Computed values

formula, space group, system, theory, "dopant donor level below the conduction-band bottom, by HSE06 [eV]", "defect's acceptor level by HSE06, above the valence-band top [eV]", "defect's deepest level by HSE06, from the nearer band edge [eV]"
caesium nitrate, "R3m, No. 160", F replacing O (F_O), the study of a defect in HSE06 (with r2SCAN+rVV10's lattice and size correction), 3.93, 2.30, 2.30